DFT results

Q: What does PBEsol give for Na2CuPS4 [I-42m]?
A: The lowest ω_opt(Γ) (< 0 if imaginary) is 73.35 cm-1, the average electronic part of the relative permittivity is 5.633 and the n∞ (orientational average) is 2.373.

Q: What does HSE06 give for VNb2Ti [F-43m, #216]?
A: The lowest ω_opt(Γ) (< 0 if imaginary) is -54.89 cm-1.

Q: What does PET-OMat-S (machine-learned potential) give for Hg6S5Te [P3m1, #156]?
A: The lowest ω_opt(Γ) (< 0 if imaginary) is 15.63 cm-1.

Q: What does MACE-MPA-0 (machine-learned potential) give for Nb3Mn2Fe [P4/mmm]?
A: The lowest ω_opt(Γ) (< 0 if imaginary) is 91.22 cm-1.

Task: estimate the PBEsol result for CuBa2O2F [R-3m, #166] (ε_biax = +2% in the (0001) plane).
Answer: lowest ω_opt(Γ) (< 0 if imaginary) 48.62 cm-1, average electronic part of the relative permittivity 3.744, n∞ (orientational average) 1.935 and extraordinary minus ordinary refractive index -0.124

Task: estimate the HSE06 result for Na3PS4 [Pmn21] (on the lattice of Ag3PS4).
Answer: lowest ω_opt(Γ) (< 0 if imaginary) 53.73 cm-1

Q: What does PET-OMat-S (machine-learned potential) give for OsLaSi3 [I4mm, #107] (cell parameters taken from LaFeSi3)?
A: The lowest ω_opt(Γ) (< 0 if imaginary) is 125.3 cm-1.

Q: What does PET-OMAD-S (machine-learned potential) give for SnPd2SrP [I4mm, #107]?
A: The lowest ω_opt(Γ) (< 0 if imaginary) is 35.09 cm-1.